r2SCAN predicts that Bi2ILaO4 (P4/mmm, no. 123) has a single-axis rms displacement u_rms (La, 298 K) of 0.080 Å, a single-axis rms displacement u_rms (Bi, 298 K) of 0.082 Å, a single-axis rms displacement u_rms (O, 298 K) of 0.091 Å and a single-axis rms displacement u_rms (I, 298 K) of 0.123 Å.